With r²SCAN, we obtain for SrTi(BO3)2 (R-3) an entropy of lattice vibrations at 50 K of 10 J/(mol K), an entropy of lattice vibrations at 100 K of 40 J/(mol K), an entropy of lattice vibrations at 200 K of 104 J/(mol K), an entropy of lattice vibrations at 298 K of 161 J/(mol K), an entropy of lattice vibrations at 600 K of 292 J/(mol K) and an entropy of lattice vibrations at 1000 K of 406 J/(mol K). Calculations on BBa3O3Sb (P63/mmc, no. 194) with r2SCAN+rVV10 yield an entropy of lattice vibrations at 50 K of 36.8 J/(mol K), an entropy of lattice vibrations at 100 K of 99.2 J/(mol K), an entropy of lattice vibrations at 200 K of 188.8 J/(mol K), an entropy of lattice vibrations at 298 K of 249.6 J/(mol K), an entropy of lattice vibrations at 600 K of 370.4 J/(mol K) and an entropy of lattice vibrations at 1000 K of 466.4 J/(mol K). With r2SCAN+rVV10, we obtain for CrSbSe3 (P21/m) an entropy of lattice vibrations at 50 K of 23.0 J/(mol K), an entropy of lattice vibrations at 100 K of 67.5 J/(mol K), an entropy of lattice vibrations at 200 K of 137.5 J/(mol K), an entropy of lattice vibrations at 298 K of 183.5 J/(mol K), an entropy of lattice vibrations at 600 K of 268.5 J/(mol K) and an entropy of lattice vibrations at 1000 K of 332.0 J/(mol K). With r²SCAN, we obtain for InSiO3 (P-31m) an entropy of lattice vibrations at 50 K of 4.5 J/(mol K), an entropy of lattice vibrations at 100 K of 17.5 J/(mol K), an entropy of lattice vibrations at 200 K of 47.0 J/(mol K), an entropy of lattice vibrations at 298 K of 75.5 J/(mol K), an entropy of lattice vibrations at 600 K of 144.0 J/(mol K) and an entropy of lattice vibrations at 1000 K of 203.0 J/(mol K).